Calculations on a two-dimensional structure of BiSbSeSTe with WC (remark: doubtful: it includes the strain energy of another functional's geometry) yield an E_mix (reference: BiSbSe₂Te and BiSbS₂Te sheets of the same type) of -0.258 meV/atom.

With r2SCAN, we obtain for the lutetium yttrium cobalt boride LuYCo₆B₄ in P6/mmm, No. 191 a B0 of 216 GPa.